Simulation summary

At the self-consistent phonons (a learned potential corrected by r2SCAN, on DFT's structure as the potential relaxed it when warm) level, chalcopyrite copper gallium sulfide shows a SCPH stabilisation temperature with a machine-learned force field corrected to the r2SCAN level of 0.0 K, an anharmonicity measure σ^A at 300 K without zero-point motion (SCPH, r2SCAN-corrected potential) of 0.24, a static ω of the softest cell-doubling phonon (T = 300 K, SCPH, r²SCAN-corrected ML potential) of 68 cm-1, a static frequency of the lowest Γ-point optical phonon at 300 K from SCPH with an r2SCAN-corrected potential of 79 cm-1, a static ω of the lowest optical phonon at Γ (if polar, T = 300 K, SCPH, r²SCAN-corrected ML potential) of 79 cm-1 and a lowest static mode wavenumber in the superlattice at 300 K from SCPH using an r2SCAN-corrected machine-learned force field of 47 cm-1.